Within PBEsol, orthorhombic Co3NbTi2 in Imma is found to have a DOS within ~0.4 eV of EF of 0.840 states/eV per atom, a GH of 76.11 GPa, an E_Hill of 203.4 GPa, an isotropic Poisson ratio (VRH) of 0.336, a longitudinal wave velocity of the polycrystalline aggregate of 6.264 km s⁻¹ and a S-wave velocity of the polycrystalline material of 3.110 km s⁻¹.